DFT results

Co₃Ga (space group No. 59)
functional: r²SCAN
unit-cell volume (Z = 2): 90.88 Å³

InGaNAs (space group No. 156)
functional: SevenNet-0 (machine-learned potential)
volume of the conventional unit cell: 79.83 Å³
number of atoms in the cell: 4